DFT results

crystal & space group & theory & result \\
\hline
RhThAs & Pnma & PBE & unit cell volume 252.1 Å³; number of formula units Z 4 \\
CuLiZr$_{4}$ & Cmmm & PBEsol & unit cell volume 229.4 Å³; number of atoms in the cell 12 \\
NiMnF$_{6}$ & R$\bar{3}$ & PBEsol & cell volume (hexagonal axes, Z = 3) 276.8 Å³ \\
TaNbCr4C4N2 & Imm2 & r²SCAN & volume of the conventional unit cell 220.2 Å³; number of formula units Z 2 \\